{"compound": "Sr3Ag9S8", "space_group": "R3m", "method": "r²SCAN", "unit cell volume (hexagonal axes) [Å³]": 1325, "number of atoms in the cell": 60}
{"compound": "Rb2Pb2S3", "space_group": "C2/m", "method": "BEEF-vdW", "volume of the conventional unit cell [Å³]": 501.9, "number of atoms in the cell": 14}
{"compound": "HfSi", "space_group": "Fm-3m", "method": "TM", "cell volume V [Å³]": 148.8, "number of atoms in the cell": 8, "volume per atom [Å³]": 18.60}
{"compound": "Cs2RuCl5Br", "space_group": "I4mm", "method": "PET-OMat-S (machine-learned potential)", "volume of the conventional unit cell [Å³]": 598.5, "number of atoms in the cell": 18}
{"compound": "MoP4", "space_group": "C2/c", "method": "SevenNet-l3i5 (machine-learned potential)", "unit cell volume (Z = 4) [Å³]": 328.1}
{"compound": "VCu2Zn", "space_group": "Pmma", "method": "r²SCAN", "unit cell volume (8 atoms) [Å³]": 102.1}
{"compound": "MgCdTeSe", "space_group": "R3m", "method": "r²SCAN", "conventional cell volume (hexagonal axes, 12 atoms) [Å³]": 369.8, "volume per atom [Å³]": 30.82}
{"compound": "InGaAl2O6", "space_group": "Cm", "method": "PBE", "unit cell volume [Å³]": 223.8, "number of formula units Z": 2}
{"compound": "Co3NiSi8", "space_group": "C2/m", "method": "PET-OMat-S (machine-learned potential)", "unit-cell volume (24 atoms) [Å³]": 308.4}
{"compound": "Au2Ga", "space_group": "I4/mmm", "method": "LAK", "volume of the conventional unit cell [Å³]": 111.2, "number of atoms in the cell": 6}
{"compound": "Ca2ZrO4", "space_group": "Pbam", "method": "r²SCAN+rVV10", "volume of the conventional unit cell (14 atoms) [Å³]": 183.5, "volume per atom [Å³]": 13.11}
{"compound": "Ca2Zn2Sn", "space_group": "Immm", "method": "r²SCAN", "volume of the unit cell [Å³]": 240.4, "number of atoms in the cell": 10}